First-principles data

HfMoSi (P3m1) by DFT (PBE) → unit cell volume (Z = 1) 53.81 Å³
cubic Sc$_3$Te$_4$ (scandium telluride) (No. 220) by DFT (r2SCAN) → volume of the unit cell 745.1 Å³, number of formula units Z 4
zinc-blende gallium mononitride (No. 216) by r2SCAN+D4 → unit-cell volume 90.67 Å³, number of atoms in the cell 8, volume per atom 11.33 Å³
ScPtPd2 (P4/mmm) by DFT (r2SCAN) → unit-cell volume 62.83 Å³, number of formula units Z 1
orthorhombic Hf$_2$NiC (hafnium nickel carbide) (No. 63) by DFT (r2SCAN) → cell volume V 230.1 Å³, number of formula units Z 4, volume per atom 14.38 Å³
Sb3Ga2PAs4 (Imm2) by DFT-LDA → cell volume 525.9 Å³, number of formula units Z 2
NaI (Fm-3m) by MACE-MPA-0 (machine-learned potential) → cell volume V 279.0 Å³, number of atoms in the cell 8
InGaPSb (P3m1) by DFT (PBEsol) → cell volume 107.9 Å³, number of atoms in the cell 4, volume per atom 26.98 Å³
trigonal K$_3$CuCr$_2$O$_8$ (potassium copper chromium oxide) (No. 164) by DFT (PBE) → unit cell volume (14 atoms) 214.2 Å³
trigonal ZnHgTe$_2$ (zinc mercury telluride) (No. 156) by r2SCAN+SOC → unit cell volume 254.5 Å³, number of formula units Z 2, volume per atom 31.81 Å³
D03 Fe$_3$Ga (No. 225) by DFT (r2SCAN) → unit cell volume (Z = 4) 194.6 Å³, volume per atom 12.16 Å³
Ba2RuRhGe2 (P-4m2) by DFT (PBEsol) → cell volume V 152.9 Å³, number of atoms in the cell 6
KV4O9 (Pmn21) by PBE+U → volume of the conventional unit cell (Z = 2) 353.9 Å³
tetragonal Sr$_2$HfTiN$_4$ (strontium hafnium titanium nitride) (No. 99) by DFT (r2SCAN) → unit cell volume 124.4 Å³, number of atoms in the cell 8
rhombohedral InSbTe$_3$ (No. 160) by PBE+D3(BJ) → volume of the conventional unit cell (hexagonal axes, Z = 3) 461.9 Å³
β-BiKSe$_2$ by DFT (r2SCAN) → volume of the unit cell (hexagonal axes) 366.8 Å³, number of atoms in the cell 12